| formula | symmetry | theory | Sommerfeld parameter γ [mJ/(mol K²)] |
|---|---|---|---|
| Co1 Ir3 Nb2 | R-3m | PBEsol+DMFT | 24.762 |